First-principles data

gallium sesquitelluride (Ga$_2$Te$_3$) (Imm2) by r²SCAN+rVV10 -> K/μ 1.58, P-wave velocity V$_P$ 3.16 km s⁻¹, shear-wave speed c$_s$ 1.85 km s⁻¹, average speed of sound 2.05 km s⁻¹, T$_{Debye}$ 194 K, lower limit of lattice thermal conductivity 0.38 W/(m K); vs experimental value: Ga2Te3 (zinc-blende, F-43m): Debye temperature 245 K (polycrystal, from elastic constants, sound velocities)
Cu$_3$InSe$_4$ (I$\bar{4}$2m) by DFT-r2SCAN (remark: metallic, and in good metals electrons carry most of the heat) -> K/μ 4.16, P-wave velocity V$_P$ 3.96 km s⁻¹, shear-wave speed c$_s$ 1.69 km s⁻¹, average speed of sound 1.91 km s⁻¹, T$_{Debye}$ 202 K, lower limit of lattice thermal conductivity 0.52 W/(m K)
PbMn(PO$_4$)$_2$ (C2/m) by r²SCAN+U -> K/μ 1.58, P-wave velocity V$_P$ 5.56 km s⁻¹, shear-wave speed c$_s$ 3.26 km s⁻¹, average speed of sound 3.61 km s⁻¹, T$_{Debye}$ 464 K, lower limit of lattice thermal conductivity 1.3 W/(m K)
RbMnP$_2$O$_7$ (P2$_1$/c) by r²SCAN+U -> K/μ 1.57, P-wave velocity V$_P$ 5.53 km s⁻¹, shear-wave speed c$_s$ 3.25 km s⁻¹, average speed of sound 3.60 km s⁻¹, T$_{Debye}$ 447 K, lower limit of lattice thermal conductivity 1.2 W/(m K)
LaMgAu4Zn2 (R-3m) by DFT-r2SCAN (remark: metallic, and in good metals electrons carry most of the heat) -> K/μ 3.20, P-wave velocity V$_P$ 3.36 km s⁻¹, shear-wave speed c$_s$ 1.58 km s⁻¹, average speed of sound 1.78 km s⁻¹, T$_{Debye}$ 197 K, lower limit of lattice thermal conductivity 0.50 W/(m K)
Hf$_3$RhC (Cmcm) by DFT-r2SCAN (remark: metallic, and in good metals electrons carry most of the heat) -> K/μ 2.62, P-wave velocity V$_P$ 4.51 km s⁻¹, shear-wave speed c$_s$ 2.27 km s⁻¹, average speed of sound 2.54 km s⁻¹, T$_{Debye}$ 296 K, lower limit of lattice thermal conductivity 0.77 W/(m K)
LiAgAl$_2$Te$_4$ (I$\bar{4}$) by r²SCAN+rVV10 -> K/μ 2.53, P-wave velocity V$_P$ 3.59 km s⁻¹, shear-wave speed c$_s$ 1.83 km s⁻¹, average speed of sound 2.05 km s⁻¹, T$_{Debye}$ 196 K, lower limit of lattice thermal conductivity 0.42 W/(m K)
La$_3$Ag$_4$Sn$_2$ (C2/m) by DFT-r2SCAN (remark: metallic, and in good metals electrons carry most of the heat) -> K/μ 2.04, P-wave velocity V$_P$ 3.61 km s⁻¹, shear-wave speed c$_s$ 1.97 km s⁻¹, average speed of sound 2.20 km s⁻¹, T$_{Debye}$ 219 K, lower limit of lattice thermal conductivity 0.47 W/(m K)
YCrB$_4$ (Pbam) by DFT-r2SCAN -> K/μ 0.96, P-wave velocity V$_P$ 9.68 km s⁻¹, shear-wave speed c$_s$ 6.39 km s⁻¹, average speed of sound 6.99 km s⁻¹, T$_{Debye}$ 972 K, lower limit of lattice thermal conductivity 2.7 W/(m K)
ZnVO3 (P-1) by r²SCAN+U -> K/μ 2.16, P-wave velocity V$_P$ 4.75 km s⁻¹, shear-wave speed c$_s$ 2.54 km s⁻¹, average speed of sound 2.83 km s⁻¹, T$_{Debye}$ 353 K, lower limit of lattice thermal conductivity 0.96 W/(m K)
Ca$_2$Au$_3$InAl$_4$ (P$\bar{4}$m2) by DFT-r2SCAN (remark: metallic, and in good metals electrons carry most of the heat) -> K/μ 2.82, P-wave velocity V$_P$ 4.11 km s⁻¹, shear-wave speed c$_s$ 2.02 km s⁻¹, average speed of sound 2.26 km s⁻¹, T$_{Debye}$ 245 K, lower limit of lattice thermal conductivity 0.60 W/(m K)
V2Co9Ga (P4/mmm) by DFT-r2SCAN (remark: metallic, and in good metals electrons carry most of the heat) -> K/μ 2.43, P-wave velocity V$_P$ 6.03 km s⁻¹, shear-wave speed c$_s$ 3.11 km s⁻¹, average speed of sound 3.48 km s⁻¹, T$_{Debye}$ 465 K, lower limit of lattice thermal conductivity 1.4 W/(m K)
C$_{20}$H$_{20}$MnN$_2$O$_8$ (P$\bar{1}$) by r²SCAN+rVV10 -> K/μ 2.45, P-wave velocity V$_P$ 4.47 km s⁻¹, shear-wave speed c$_s$ 2.30 km s⁻¹, average speed of sound 2.57 km s⁻¹, T$_{Debye}$ 370 K, lower limit of lattice thermal conductivity 1.2 W/(m K)
LiCdPO4 (Pna21) by DFT-r2SCAN -> K/μ 2.23, P-wave velocity V$_P$ 5.34 km s⁻¹, shear-wave speed c$_s$ 2.83 km s⁻¹, average speed of sound 3.16 km s⁻¹, T$_{Debye}$ 416 K, lower limit of lattice thermal conductivity 1.2 W/(m K)
Cu$_3$Al$_2$Se$_6$ (I$\bar{4}$2d) by DFT-r2SCAN (remark: metallic, and in good metals electrons carry most of the heat) -> K/μ 2.75, P-wave velocity V$_P$ 3.70 km s⁻¹, shear-wave speed c$_s$ 1.83 km s⁻¹, average speed of sound 2.05 km s⁻¹, T$_{Debye}$ 217 K, lower limit of lattice thermal conductivity 0.52 W/(m K)
Y2RhIrZn (Imm2) by DFT-r2SCAN (remark: metallic, and in good metals electrons carry most of the heat) -> K/μ 3.06, P-wave velocity V$_P$ 4.40 km s⁻¹, shear-wave speed c$_s$ 2.10 km s⁻¹, average speed of sound 2.36 km s⁻¹, T$_{Debye}$ 260 K, lower limit of lattice thermal conductivity 0.65 W/(m K)
EuCuAs (P6$_3$/mmc) by DFT-r2SCAN (remark: metallic, and in good metals electrons carry most of the heat) -> K/μ 1.45, P-wave velocity V$_P$ 4.18 km s⁻¹, shear-wave speed c$_s$ 2.51 km s⁻¹, average speed of sound 2.77 km s⁻¹, T$_{Debye}$ 299 K, lower limit of lattice thermal conductivity 0.67 W/(m K)
C$_2$H$_8$NCl (P2$_1$/m) by r²SCAN+rVV10 -> K/μ 1.89, P-wave velocity V$_P$ 4.44 km s⁻¹, shear-wave speed c$_s$ 2.48 km s⁻¹, average speed of sound 2.76 km s⁻¹, T$_{Debye}$ 401 K, lower limit of lattice thermal conductivity 1.2 W/(m K)
C$_6$H$_{10}$CoN$_2$O$_8$ (C2/c) by r²SCAN+U+rVV10 -> K/μ 3.25, P-wave velocity V$_P$ 4.80 km s⁻¹, shear-wave speed c$_s$ 2.24 km s⁻¹, average speed of sound 2.53 km s⁻¹, T$_{Debye}$ 360 K, lower limit of lattice thermal conductivity 1.2 W/(m K)
Nb$_2$Ni$_3$Ga (P6$_3$/mmc) by DFT-r2SCAN (remark: metallic, and in good metals electrons carry most of the heat) -> K/μ 2.14, P-wave velocity V$_P$ 6.04 km s⁻¹, shear-wave speed c$_s$ 3.24 km s⁻¹, average speed of sound 3.62 km s⁻¹, T$_{Debye}$ 454 K, lower limit of lattice thermal conductivity 1.2 W/(m K)
Y$_2$Ir$_3$CuAl$_4$ (P$\bar{4}$m2) by DFT-r2SCAN (remark: metallic, and in good metals electrons carry most of the heat) -> K/μ 4.72, P-wave velocity V$_P$ 4.48 km s⁻¹, shear-wave speed c$_s$ 1.82 km s⁻¹, average speed of sound 2.06 km s⁻¹, T$_{Debye}$ 236 K, lower limit of lattice thermal conductivity 0.67 W/(m K)
VO(SeO3)·H2O (P-1) by r²SCAN+U+rVV10 -> K/μ 1.64, P-wave velocity V$_P$ 4.93 km s⁻¹, shear-wave speed c$_s$ 2.86 km s⁻¹, average speed of sound 3.17 km s⁻¹, T$_{Debye}$ 429 K, lower limit of lattice thermal conductivity 1.2 W/(m K)
Rb3InSi5O12(OH)2 (Cc) by DFT-r2SCAN -> K/μ 1.66, P-wave velocity V$_P$ 5.00 km s⁻¹, shear-wave speed c$_s$ 2.89 km s⁻¹, average speed of sound 3.21 km s⁻¹, T$_{Debye}$ 394 K, lower limit of lattice thermal conductivity 1.0 W/(m K)
Cu$_2$Au$_3$ (Immm) by DFT-r2SCAN (remark: metallic, and in good metals electrons carry most of the heat) -> K/μ 5.21, P-wave velocity V$_P$ 3.51 km s⁻¹, shear-wave speed c$_s$ 1.37 km s⁻¹, average speed of sound 1.55 km s⁻¹, T$_{Debye}$ 187 K, lower limit of lattice thermal conductivity 0.57 W/(m K)